Calculated properties

Formula	Space group	Functional	Result
Cu1 In1 Pd6	P4/mmm	DFT (r2SCAN)	unscreened plasma energy of free electrons 5.41 eV; plasmonic quality −ε1/ε2 at 633 nm 0.56; sunlight absorbed by an opaque piece 31 %; daylight through a 10 nm film 26 %; width of hyperbolic range 0.00 eV; mean interband ε2 from 800 to 2500 nm 37
Pd1 Si2 Y1	Pnma	DFT (r2SCAN)	field gradient Vzz (Y) 2.15 ×10²¹ V/m²; field gradient's asymmetry (Y) 0.09; field gradient Vzz (Pd) 2.30 ×10²¹ V/m²; field gradient's asymmetry (Pd) 0.19; quadrupole coupling size (Pd) 36.8 MHz; highest NQR line (Pd) 11.0 MHz